Calculated properties

Crystal	Space group	Functional	Electron effective mass [m0]
MgB₂O₄	Pbcn	DFT-r2SCAN	0.50